At the r²SCAN level, ScCoAs [Pnma] shows a Vzz at the Sc nucleus of -1.52 ×10²¹ V/m², a Sc-site field-gradient asymmetry parameter of 0.42, a Sc quadrupolar coupling magnitude of 8.06 MHz, a Sc NQR frequency ν_NQR (highest line) of 1.70 MHz, a Vzz at the Co nucleus of 4.44 ×10²¹ V/m² and a Co-site field-gradient asymmetry parameter of 0.66.
At the HSE level, Sr₂BiF₂ [#139] shows a volume of 24 Å3/atom.
According to r²SCAN+U, CoTcF₆ [#148] has an n-type DOS effective mass of 17 m₀, a Nc at 300 K of 1.7e+21 cm^-3, a gap to the next-higher conduction band in the same spin channel of 0.01 eV, a separation between the spin-up and spin-down conduction band minima of 0.93 eV, a hole effective mass mh* of 6.7 m₀ and a mh* (DOS) of 12 m₀.
At the r²SCAN level, olivine-type Mn₂SiS₄ shows a phonon MFP at 50% of cumulative κL at 300 K from the Boltzmann transport equation with r2SCAN of 35.0 nm and a four-phonon scattering rate of heat-carrying phonons normalized to their total rate at 300 K (Boltzmann equation, r2SCAN functional) of 7.8 %.
At the r²SCAN level, Mg₄RuIrGe₂ [#187] shows a SC transition temperature (mu star = 0.10) of 2.8 K and a SC transition temperature (mu star = 0.16) of 1.1 K.
At the r²SCAN level, a Ti₃Cu₄ contact on Ga₂AsP(110) shows an interfacial energy of -0.29 J m-2.
At the GGA-PBEsol level, Cs3Au3P2 [R-3m] (+0.75% uniaxial strain along [11-20]) shows a lowest optical-branch frequency at the BZ center (negative for an imaginary mode) of 33.69 1/cm.
At the r²SCAN+rVV10 level, La₆Bi₂Sb₃Te [#12] shows an elastic stiffness constant C11 of 132 GPa, an elastic stiffness constant C12 of 17.3 GPa, an elastic stiffness constant C13 of 21.4 GPa, an elastic stiffness constant C22 of 98.5 GPa, an elastic stiffness constant C23 of 55.4 GPa and an elastic stiffness constant C33 of 93.2 GPa.
According to r²SCAN+rVV10, V2CSe2 [P-3m1] has a d ln μ/d ln V of the magnetic moment μ of 9.77 and a bulk modulus under hydrostatic loading of 53.0 GPa.
According to r²SCAN+rVV10, P4/mcc NbTe4(100) on R-3m AgScO2(11-20) has a minimum interfacial distance of 2.29 Å and an interface dipole (ID) of 0.81 eV.
At the r²SCAN+rVV10 level, ZrInSb [P4/nmm] shows a ⟨q_Bader⟩(Zr) of 1.18 e, a ⟨q_Bader⟩(In) of 0.08 e and a ⟨q_Bader⟩(Sb) of -1.26 e.
According to r²SCAN+rVV10 with HSE06 band edges, F-43m ZnSe(111)A on R3m Sb2TeSe2(0001) has a valence-band offset (film minus the substrate) of -0.0698 eV and a conduction-band offset (film minus the substrate) of 1.77 eV.
At the PET-OMat-S (machine-learned potential) level, Ge₃SSeTe [#44] shows a ΔHf of -0.1 eV/atom.
According to r²SCAN, Ba₃Mg₃Al₈ [#71] has a ⟨q_Bader⟩(Ba) of 1.07 e, a ⟨q_Bader⟩(Mg) of 0.88 e and a ⟨q_Bader⟩(Al) of -0.73 e.
At the r²SCAN+rVV10 level, YBiSe [#129] shows a minimum yttrium–selenium bond distance d_min of 2.87 Å and a nearest-neighbour Bi–Bi distance of 3.00 Å.
At the r²SCAN with HSE06 band edges level, a Tb dopant on a Ca site in KCa₄(BO₃)₃ [#40] (site 4a at 0 0 0.47, in the growth that favours it most) shows an E_form (EF at midgap) of -0.66 eV.
At the r²SCAN level, ZnRhF6 [R-3] shows a calculated bandgap energy of 0.3 eV.
According to HSE, F on O's site in amorphous Si4O5N2 (remark: this method missed its lab check in oxides; a learned potential made the glass; HSE06 spreads holes too much in silica; only 2 of 6 sites gave a value) has a site-to-site standard deviation of the vertical transition level (+1 → 0) relative to the valence band maximum of 0.77 eV.
At the HSE06 + SOC level, Cu2ZnSiTe2S2 [C2] shows an intrinsic Seebeck coefficient at 900 K with DOS scattering of -855 uV/K.
At the r²SCAN level, Sr₂CuAu₄Si₃ [#115] shows a Sr 4d projected DOS at the Fermi level (states/eV per Sr atom) of 0.35, a Cu 3d projected DOS at the Fermi level (states/eV per Cu atom) of 0.079, an Au 5d projected DOS at the Fermi level (states/eV per Au atom) of 0.11 and a Si 3p projected DOS at the Fermi level (states/eV per Si atom) of 0.47.
According to r²SCAN, RhPTe [#198] has a volume of 19 Å3/atom.
According to r²SCAN+rVV10, CmHCl₂ [#160] (at 600 K) has a frequency ω at which the normalized cumulative κL reaches 50% of 52 1/cm and a frequency ω at which the normalized cumulative κL reaches 90% of 110 1/cm.
At the r²SCAN level, Sc₄FeSe [#62] shows a Vzz at the Fe nucleus of -2.89 ×10²¹ V/m², a Fe-site field-gradient asymmetry parameter of 0.92, a Vzz at the Se nucleus of -1.58 ×10²¹ V/m² and a Se-site field-gradient asymmetry parameter of 0.91.
At the GFN1-xTB (tight binding) level, Al3Ga2PAs4 [Imm2] shows a lowest optical-branch frequency at the BZ center (negative for an imaginary mode) of 54.44 1/cm.